First-principles data

Crystal  Symmetry  Case  Functional  Result
Hf1 Pt1 Si1  #216  -  DFT-PBEsol  direction-averaged n(0) 3.913; birefringence (ne − no) 0.000
delafossite cuprous aluminate  #166  at p = 4 GPa  DFT-PBEsol  direction-averaged n(0) 2.389; birefringence (ne − no) -0.365
B1 P1 Se4  #82  -  DFT-PBEsol  direction-averaged n(0) 2.916
Mg1 Se3 Zn2  #119  -  DFT-PBEsol  direction-averaged n(0) 2.529